DFT results

Formula & System & Method & Remark & Acceptor ionization energy (0/1-) [eV] & (1-/2-) defect level above the top of the valence band [eV] \\
\hline
amorphous SiO2 & In on Si's site, mean over sites & r2SCAN & the same calculation in HSE06 failed its lab check; a learned potential made the glass & 1.15 & 6.75 \\